Calculated properties

r2SCAN+rVV10 run on AmCuBaSe3 (space group Cmcm, No. 63) finished: avg. Bader vol. (Ba) = 26.8 Å3, avg. Bader vol. (Cu) = 14.6 Å3, avg. Bader vol. (Am) = 20.6 Å3, avg. Bader vol. (Se) = 31.8 Å3
DFT-r2SCAN run on Ru2LaB6 (space group Immm, No. 71) finished: avg. Bader vol. (La) = 17.8 Å3, avg. Bader vol. (Ru) = 13.6 Å3, avg. Bader vol. (B) = 8.0 Å3
r2SCAN+rVV10 run on ScCs2Br5 (space group I4mm, No. 107) finished: avg. Bader vol. (Cs) = 39.2 Å3, avg. Bader vol. (Sc) = 11.2 Å3, avg. Bader vol. (Br) = 40.8 Å3
DFT-r2SCAN run on LiY3S4 (space group Pm-3m) finished: avg. Bader vol. (Li) = 3.9 Å3, avg. Bader vol. (Y) = 14.9 Å3, avg. Bader vol. (S) = 29.2 Å3
r2SCAN+U run on TaCrBiO6 (space group Cmm2, No. 35) finished: avg. Bader vol. (Bi) = 14.6 Å3, avg. Bader vol. (Cr) = 8.0 Å3, avg. Bader vol. (Ta) = 9.3 Å3, avg. Bader vol. (O) = 13.0 Å3
DFT-r2SCAN run on Zr4TaZn3 (space group P4/mmm) finished: avg. Bader vol. (Zr) = 16.8 Å3, avg. Bader vol. (Ta) = 24.8 Å3, avg. Bader vol. (Zn) = 20.1 Å3
r2SCAN+rVV10 run on PtS4F (space group P-1, No. 2) finished: avg. Bader vol. (Pt) = 22.5 Å3, avg. Bader vol. (S) = 22.6 Å3, avg. Bader vol. (F) = 15.9 Å3
DFT-r2SCAN run on CuCa2Ge3 (space group P6/mmm, No. 191) finished: avg. Bader vol. (Ca) = 14.5 Å3, avg. Bader vol. (Cu) = 20.0 Å3, avg. Bader vol. (Ge) = 26.5 Å3
DFT-r2SCAN run on Al2Zn2Sr3 (space group Pbcm, No. 57) finished: avg. Bader vol. (Sr) = 22.5 Å3, avg. Bader vol. (Zn) = 29.6 Å3, avg. Bader vol. (Al) = 35.1 Å3
DFT-r2SCAN run on SnGa4Zn (space group C2/m, No. 12) finished: avg. Bader vol. (Zn) = 16.0 Å3, avg. Bader vol. (Ga) = 19.4 Å3, avg. Bader vol. (Sn) = 26.1 Å3
DFT-r2SCAN run on Ag4OF3 (space group C2/m, No. 12) finished: avg. Bader vol. (Ag) = 16.5 Å3, avg. Bader vol. (O) = 11.6 Å3, avg. Bader vol. (F) = 11.4 Å3
DFT-r2SCAN run on MgPd3Ga2 (space group P4/mmm) finished: avg. Bader vol. (Mg) = 5.7 Å3, avg. Bader vol. (Pd) = 20.0 Å3, avg. Bader vol. (Ga) = 12.1 Å3